formula; symmetry; method; result
Co₅NiPt₂; No. 38; r²SCAN; cell volume V (Z = 2) 191.8 Å³
SrZn₂As₂; No. 164; r²SCAN; "unit-cell volume 111.9 Å³; number of atoms in the cell 5"
HgIn₄As₄Te; No. 160; r²SCAN; "unit-cell volume (hexagonal axes) 893.2 Å³; number of formula units Z 3"
LaNiO₄; No. 2; PBEsol; "cell volume 76.76 Å³; number of atoms in the cell 6; volume per atom 12.79 Å³"
Mn2Ga2Sn; C2/m; r²SCAN; volume of the unit cell (10 atoms) 178.5 Å³
Ga2Te5; C2/m; LDA; unit cell volume (14 atoms) 409.9 Å³
AuBeAs; No. 186; r2SCAN+D4; "unit cell volume (Z = 2) 101.8 Å³; volume per atom 16.97 Å³"
Rh₃Se₄; No. 12; r²SCAN; unit cell volume (Z = 2) 260.5 Å³
WAs2Se2; P3m1; r2SCAN+rVV10; "cell volume (Z = 1) 113.9 Å³; volume per atom 22.79 Å³"
Mo6Fe7; R-3m; r²SCAN; unit cell volume (hexagonal axes, Z = 3) 518.3 Å³
ZnBe4SSe4; I-4m2; PET-MAD-S 1.6 (machine-learned potential); "unit cell volume 352.4 Å³; number of atoms in the cell 20"
CsMgBiBr₆; No. 149; SevenNet-0 (machine-learned potential); "unit cell volume 378.2 Å³; number of atoms in the cell 9"
MnPdCl₆; No. 148; HSE06; volume of the unit cell (hexagonal axes, 24 atoms) 538.3 Å³
KGaH₂; No. 63; TM; "cell volume 277.3 Å³; number of formula units Z 4"
Cs3Br2Cl; Cmcm; PBEsol; "unit cell volume (Z = 4) 1068 Å³; volume per atom 44.51 Å³"
Li2Zn2AsP; Cm; r2SCAN+D3(BJ)-ATM; "unit cell volume 371.7 Å³; number of formula units Z 4"
Hf₈Tl₂Al₂N₅; No. 164; r²SCAN; "unit cell volume 266.4 Å³; number of formula units Z 1"
Ni₂AgAl₃; No. 123; HISS; unit cell volume (Z = 1) 79.01 Å³
K₂PbHfTe₄; No. 10; BLYP; "cell volume 307.1 Å³; number of atoms in the cell 8"
Mn₇Al₂; No. 164; PET-OMat-S (machine-learned potential); "cell volume V 104.7 Å³; number of atoms in the cell 9"
TiNb₂CN₂; No. 139; r²SCAN; "unit cell volume 127.6 Å³; number of atoms in the cell 12"
CsZnI₃; No. 12; r²SCAN; volume of the conventional unit cell (20 atoms) 901.3 Å³
ScS; No. 187; r²SCAN; conventional cell volume (2 atoms) 36.23 Å³
BaSrAuGe; R3m; HSE06; "unit-cell volume (hexagonal axes) 460.8 Å³; number of formula units Z 3"